At the r2SCAN+U level, Ba$_2$FeUO$_6$ in Fm-3m, no. 225 shows a volume of the unit cell (Z = 4) of 588.0 Å³.

At the r²SCAN level, Ca$_2$SiB$_2$O$_7$ in P-42$_1$m, no. 113 shows a volume of the unit cell (24 atoms) of 242.4 Å³.